According to r²SCAN, LaNi₃PtGa₆ [Amm2, orthorhombic] has a conventional cell volume (22 atoms) of 342.3 Å³ and a volume per atom of 15.56 Å³. At the PBE level, half-Heusler LiZnAs shows a conventional cell volume (Z = 4) of 212.3 Å³ and a volume per atom of 17.69 Å³. At the LDA level, CsTlO₂ [R-3m, rhombohedral] shows a conventional cell volume (hexagonal axes, 12 atoms) of 212.7 Å³ and a volume per atom of 17.72 Å³. According to PBE+D3(BJ), ZrSnS₄ [P2/m, monoclinic] has a conventional cell volume (Z = 1) of 133.0 Å³ and a volume per atom of 22.16 Å³. At the PBEsol level, MgSiN₂ [P3m1, trigonal] shows a conventional cell volume of 43.47 Å³ and a number of formula units Z of 1. At the r²SCAN+rVV10 level, Sn₂Se₃ [R-3m, rhombohedral] shows a conventional cell volume (hexagonal axes) of 809.4 Å³ and a number of atoms in the cell of 30. According to r²SCAN+rVV10, Ni(NH₃)₂Cl₂ [Imm2, orthorhombic] has a conventional cell volume of 215.6 Å³ and a number of formula units Z of 2. According to r²SCAN, Na₂CuP [Cmcm, orthorhombic] has a conventional cell volume (Z = 4) of 308.5 Å³ and a volume per atom of 19.28 Å³. According to rMS-RPBEl, CaAlInO₄ [P2₁/m, monoclinic] has a conventional cell volume (Z = 2) of 177.0 Å³. At the r²SCAN+rVV10 level, LiGaO₂ [P4mm, tetragonal] shows a conventional cell volume (Z = 1) of 51.65 Å³. At the B1WC level, Zn₃BiClI₂ [Pm, monoclinic] shows a conventional cell volume (7 atoms) of 223.3 Å³. According to r²SCAN, Hf₃NbO₈ [P-4m2, tetragonal] has a conventional cell volume of 130.1 Å³, a number of atoms in the cell of 12 and a volume per atom of 10.84 Å³. According to r²SCAN, BiZrRuO6 [P312] has a conventional cell volume of 121.6 Å³ and a number of formula units Z of 1. At the r²SCAN level, CuPt-ordered InGaSb₂ shows a conventional cell volume (hexagonal axes) of 384.5 Å³ and a number of formula units Z of 3. According to PET-OMat-S (machine-learned potential), Fe₅CoTe₆ [R-3, rhombohedral] has a conventional cell volume (hexagonal axes) of 679.1 Å³ and a number of atoms in the cell of 36. According to HSE06, CrMoO3 [R-3] has a conventional cell volume (hexagonal axes) of 311.1 Å³ and a number of formula units Z of 6.